Calculations on orthorhombic Ga1 Mg2 N4 Sb1 in #26 with PBEsol yield a unit cell volume of 207.5 Å³ and a number of formula units Z of 2.
Calculations on Ta3Ru12Ga10Ge in Cmmm with r2SCAN yield a unit cell volume of 732.7 Å³ and a number of atoms in the cell of 52.
With r2SCAN, we obtain for Li3Y2PuS6 in C2/m a unit cell volume of 499.4 Å³, a number of atoms in the cell of 24 and a volume per atom of 20.81 Å³.
With r2SCAN, we obtain for orthorhombic C4 Nb3 Ta1 in #65 a cell volume V of 179.5 Å³ and a number of formula units Z of 2.
Calculations on diamond (C) with PET-OMAD-S (machine-learned potential) yield a conventional cell volume of 44.91 Å³ and a number of atoms in the cell of 8.
Calculations on rhombohedral Mg2 Se5 Zn3 in #160 with LDA yield a volume of the conventional unit cell (hexagonal axes) of 700.7 Å³, a number of formula units Z of 3 and a volume per atom of 23.36 Å³.
With MACE-MPA-0+D3(BJ) (machine-learned potential), we obtain for CdI2-type MgI2 in P-3m1 a volume of the conventional unit cell of 102.0 Å³ and a number of atoms in the cell of 3.
With GAM, we obtain for Al3GaP2N2 in I4/mmm a cell volume (16 atoms) of 201.0 Å³.
With r²SCAN+rVV10, we obtain for monoclinic F3 Sn1 Tl1 in #8 a volume of the conventional unit cell (20 atoms) of 372.6 Å³.
Calculations on cubic O1 Ti4 in #221 with PBEsol yield a volume of the unit cell (5 atoms) of 69.35 Å³.
With r²SCAN0, we obtain for trigonal Mg3 Nb6 O11 in #164 a conventional cell volume (20 atoms) of 232.4 Å³.
With r2SCAN, we obtain for trigonal As1 Hg1 Sb1 in #156 a cell volume of 81.64 Å³ and a number of atoms in the cell of 3.
With rev-vdW-DF2, we obtain for monoclinic Mo1 Nb1 Se4 in #8 a unit-cell volume of 251.7 Å³, a number of atoms in the cell of 12 and a volume per atom of 20.98 Å³.
With PBEsol, we obtain for orthorhombic B1 Zr1 in #63 a conventional cell volume of 105.4 Å³ and a number of atoms in the cell of 8.
Calculations on rhombohedral F6 Fe1 In1 in #166 with HSE06 (remark: not the ground state) yield a unit cell volume (hexagonal axes) of 266.0 Å³ and a number of atoms in the cell of 24.
Calculations on trigonal Lu1 O3 Y1 in #156 with PET-OMAD-S (machine-learned potential) yield a cell volume V of 193.6 Å³ and a number of formula units Z of 3.
Calculations on rhombohedral Al2 Fe1 La1 O6 in #155 with PBE (remark: not the ground state) yield a conventional cell volume (hexagonal axes) of 313.1 Å³ and a number of formula units Z of 3.
With r2SCAN, we obtain for YAgCuIn in F-43m a volume of the unit cell of 312.7 Å³ and a number of atoms in the cell of 16.
With r2SCAN, we obtain for GdRh5H3 in P-6m2 a conventional cell volume (Z = 1) of 107.3 Å³.
With SevenNet-l3i5 (machine-learned potential), we obtain for CoGaAl in F-43m a unit cell volume of 182.2 Å³ and a number of atoms in the cell of 12.
Calculations on monoclinic Al3 P1 Sb2 in #8 with PET-OMAD-S (machine-learned potential) yield a volume of the unit cell (Z = 4) of 619.6 Å³.
With r²SCAN+U, we obtain for cubic B2 Co3 O6 in #217 a cell volume V (44 atoms) of 577.3 Å³ and a volume per atom of 13.12 Å³.
Calculations on monoclinic Se1 Te2 in #5 with r²SCAN+rVV10 yield a volume of the conventional unit cell (Z = 2) of 188.2 Å³.
Calculations on monoclinic Ni1 Pt1 in #6 with r2SCAN yield a conventional cell volume (Z = 6) of 159.6 Å³.
Calculations on orthorhombic Ge2 Hf1 O8 Zr1 in #47 with r2SCAN yield a cell volume (12 atoms) of 134.0 Å³.
Calculations on monoclinic Ag1 Cr1 F5 in #15 with r2SCAN yield a volume of the unit cell of 393.7 Å³ and a number of atoms in the cell of 28.
Calculations on orthorhombic B1 La1 Rh1 in #62 with r2SCAN yield a volume of the conventional unit cell (Z = 4) of 224.2 Å³.
With r2SCAN, we obtain for Y2ScInN4 in P4mm a unit-cell volume of 107.7 Å³ and a number of atoms in the cell of 8.
With r²SCAN+rVV10, we obtain for orthorhombic La1 O3 Rh1 in #62 a unit-cell volume (Z = 4) of 248.2 Å³.
Calculations on monoclinic Ca1 Cd1 O4 Sn1 Zn1 in #6 with PBEsol yield a unit cell volume (Z = 1) of 129.0 Å³.
Calculations on orthorhombic H4 Pt1 Sr1 in #71 with vdW-DF3-opt1 yield a cell volume of 142.1 Å³ and a number of atoms in the cell of 12.
Calculations on rhombohedral B1 F7 O1 S1 in #160 with HSE06+D3 yield a volume of the conventional unit cell (hexagonal axes) of 396.6 Å³, a number of atoms in the cell of 30 and a volume per atom of 13.22 Å³.